First-principles data

Calculations on AuLa4AsSe2 (P2/m) with r2SCAN+rVV10 yield a number of 5d electrons per lanthanum atom in filled states of 2.1, a band center ε_5d − EF of occupied La states of -2.60 eV, a number of 4f electrons per lanthanum atom in filled states of 0.2, a band center ε_4f − EF of occupied La states of -2.53 eV, a number of 5d electrons per gold atom in filled states of 9.5 and a band center ε_5d − EF of occupied Au states of -5.19 eV.

With r2SCAN meta-GGA, we obtain for BaCu2Sb2 (I4/mmm) a number of 5p electrons per barium atom in filled states of 6.0, a band center ε_5p − EF of occupied Ba states of -14.00 eV, a number of 3d electrons per copper atom in filled states of 9.8, a band center ε_3d − EF of occupied Cu states of -3.25 eV, a number of 5s electrons per antimony atom in filled states of 1.7 and a band center ε_5s − EF of occupied Sb states of -9.84 eV.

With r2SCAN+rVV10, we obtain for PaAuSr2S5 (Cmc21) a number of 5d electrons per gold atom in filled states of 9.5, an occupied Au 5d band center relative to the valence band maximum of -3.84 eV, a number of 6d electrons per protactinium atom in filled states of 2.8, a number of 5f electrons per protactinium atom in filled states of 1.7, an occupied Pa 5f band center relative to the valence band maximum of -2.31 eV and a number of 3p electrons per sulfur atom in filled states of 4.8.

With r2SCAN meta-GGA, we obtain for LaPdAuZn (R3m) a number of 5d electrons per lanthanum atom in filled states of 2.2, a band center ε_5d − EF of occupied La states of -2.67 eV, a number of 4f electrons per lanthanum atom in filled states of 0.2, a band center ε_4f − EF of occupied La states of -2.38 eV, a number of 4d electrons per palladium atom in filled states of 9.4 and a band center ε_4d − EF of occupied Pd states of -3.19 eV.

With r2SCAN meta-GGA, we obtain for ZnKP (P63/mmc) a number of 3p electrons per potassium atom in filled states of 6.0, an occupied K 3p band center relative to the valence band maximum of -14.55 eV, a number of 3d electrons per zinc atom in filled states of 10, an occupied Zn 3d band center relative to the valence band maximum of -7.10 eV, a number of 3p electrons per phosphorus atom in filled states of 4.8 and an occupied P 3p band center relative to the valence band maximum of -2.14 eV.

With r2SCAN meta-GGA, we obtain for AgCuY (P21/c) a number of 4d electrons per yttrium atom in filled states of 2.2, a band center ε_4d − EF of occupied Y states of -2.20 eV, a number of 3d electrons per copper atom in filled states of 9.7, a band center ε_3d − EF of occupied Cu states of -3.24 eV, a number of 4d electrons per silver atom in filled states of 9.8 and a band center ε_4d − EF of occupied Ag states of -5.31 eV.

Calculations on Bi2InNbO7 (Imma) with r2SCAN meta-GGA yield a number of 6s electrons per bismuth atom in filled states of 1.8, an occupied Bi 6s band center relative to the valence band maximum of -8.36 eV, a number of 6p electrons per bismuth atom in filled states of 1.2, an occupied Bi 6p band center relative to the valence band maximum of -3.80 eV, a number of 5s electrons per indium atom in filled states of 0.5 and an occupied In 5s band center relative to the valence band maximum of -4.89 eV.

With r2SCAN meta-GGA, we obtain for IrBiO4 (P21/c) a number of 2p electrons per oxygen atom in filled states of 4.9 and a band center ε_2p − EF of occupied O states of -4.35 eV.

Calculations on PdNb2 (Fmmm) with r2SCAN meta-GGA yield a number of 4d electrons per niobium atom in filled states of 4.2, a band center ε_4d − EF of occupied Nb states of -1.95 eV, a number of 4d electrons per palladium atom in filled states of 9.2 and a band center ε_4d − EF of occupied Pd states of -3.45 eV.

With r2SCAN meta-GGA, we obtain for Ag2Pd6P (Fm-3m) a number of 4d electrons per palladium atom in filled states of 9.3, a band center ε_4d − EF of occupied Pd states of -2.76 eV, a number of 4d electrons per silver atom in filled states of 9.9, a band center ε_4d − EF of occupied Ag states of -3.89 eV, a number of 3p electrons per phosphorus atom in filled states of 3.2 and a band center ε_3p − EF of occupied P states of -5.94 eV.

Calculations on C9H12Cl2N4 (P-1) with r2SCAN+rVV10 yield a number of 2p electrons per carbon atom in filled states of 2.7, an occupied C 2p band center relative to the valence band maximum of -5.28 eV, a number of 1s electrons per hydrogen atom in filled states of 0.6, an occupied H 1s band center relative to the valence band maximum of -5.91 eV, a number of 2p electrons per nitrogen atom in filled states of 3.7 and an occupied N 2p band center relative to the valence band maximum of -4.75 eV.

Calculations on IrNi2Te4 (C2/m) with r2SCAN meta-GGA yield a number of 5p electrons per tellurium atom in filled states of 4.2 and a band center ε_5p − EF of occupied Te states of -4.24 eV.